DFT results

cubic tin in Pm3̄m, no. 221 by vdW-DF3-opt2 => unit cell volume (1 atom) 29.02 Å³
trigonal silicon carbide in P3m1, no. 156 by WC => unit cell volume (6 atoms) 63.02 Å³, volume per atom 10.50 Å³
orthorhombic CsNbSe₃ in Cmc2₁, no. 36 by r2SCAN+rVV10 => unit cell volume (20 atoms) 604.6 Å³
triclinic Pb₂V₂O₅(SeO₃)₂ in P1̄, no. 2 by HSEsol => unit cell volume (34 atoms) 465.8 Å³, volume per atom 13.70 Å³
tetragonal Hf₂ZrTiSe₈ in I4̄2m, no. 121 by PBEsol => unit cell volume 550.3 Å³, number of formula units Z 2
PbB2ZrO6 in R-3 by LAK => unit cell volume (hexagonal axes, 30 atoms) 378.8 Å³, volume per atom 12.62 Å³
monoclinic Sn₃Si₅C₄ in Pm, no. 6 by PBE => unit cell volume 196.8 Å³, number of atoms in the cell 12, volume per atom 16.40 Å³
cubic NbTaMo₂ in Fm3̄m, no. 225 by PET-MAD-S 1.6 (machine-learned potential) => unit cell volume 268.9 Å³, number of formula units Z 4
orthorhombic dipotassium ditelluride in Pbam, no. 55 by r2SCAN+D3(BJ) => unit cell volume 277.5 Å³, number of atoms in the cell 8
Ga4SbAs3 in Cm by PBEsol => unit cell volume (16 atoms) 385.3 Å³, volume per atom 24.08 Å³
Y2MgNi2 in P4/mbm by r²SCAN => unit cell volume 202.0 Å³, number of atoms in the cell 10, volume per atom 20.20 Å³
LaNiZn in P-62m by LDA => unit cell volume (9 atoms) 166.1 Å³
orthorhombic KRbCo₄Se₄ in Cmmm, no. 65 by PBEsol => unit cell volume 387.0 Å³, number of formula units Z 2
cubic PbZn₇Al₁₆O₃₂ in P4̄3m, no. 215 by r²SCAN => unit cell volume 543.8 Å³, number of atoms in the cell 56
monoclinic SrGe₂Br₆ in C2/m, no. 12 by r2SCAN+rVV10 => unit cell volume 570.6 Å³, number of formula units Z 2
SnIn2GeN4 in I-42m by HISS => unit cell volume 235.6 Å³, number of formula units Z 2, volume per atom 14.72 Å³
Sb2POCl in P4/nmm by SevenNet-0 (machine-learned potential) => unit cell volume (Z = 2) 222.1 Å³
Cu4O(AsO4)2 in P-1 by r²SCAN => unit cell volume 363.0 Å³, number of atoms in the cell 30
cubic SmPt₄In in F4̄3m, no. 216 by r²SCAN => unit cell volume (24 atoms) 443.0 Å³
hexagonal Na₄Pt₃Bi₂ in P6̄2m, no. 189 by r²SCAN => unit cell volume (9 atoms) 204.0 Å³
rhombohedral Y₂Rh₃Si in R3̄m, no. 166 by r²SCAN => unit cell volume (hexagonal axes) 309.8 Å³, number of formula units Z 3
orthorhombic Sc₄Ge₅Cl in Cmcm, no. 63 by r2SCAN+rVV10 => unit cell volume (40 atoms) 748.8 Å³
tetragonal Fe₂CoMn in P4/mmm, no. 123 by PBEsol => unit cell volume (4 atoms) 39.79 Å³
Ag2CdSiSTe3 in Cm by PBEsol+U => unit cell volume (16 atoms) 447.4 Å³
orthorhombic ytterbium(II) chloride in Pbca, no. 61 by PBE0 => unit cell volume (Z = 8) 625.9 Å³
hexagonal gadolinium oxide by PBEsol => unit cell volume (Z = 1) 69.26 Å³
hexagonal W₃TaS₈ in P6̄m2, no. 187 by GFN1-xTB (tight binding) => unit cell volume (12 atoms) 203.9 Å³
monoclinic La₃FeAu in C2/m, no. 12 by MACE-MPA-0 (machine-learned potential) => unit cell volume 572.1 Å³, number of atoms in the cell 20
SrPdP in P213 by r²SCAN => unit cell volume 265.3 Å³, number of formula units Z 4, volume per atom 22.11 Å³
cubic PbHg₃Te₄ in P4̄3m, no. 215 by LDA => unit cell volume 291.5 Å³, number of formula units Z 1, volume per atom 36.43 Å³
Sr3InO in Pm-3m by PBEsol => unit cell volume (Z = 1) 136.1 Å³
rhombohedral Ni₃In₂Se₂ in R3̄m, no. 166 by PBEsol => unit cell volume (hexagonal axes) 348.9 Å³, number of atoms in the cell 21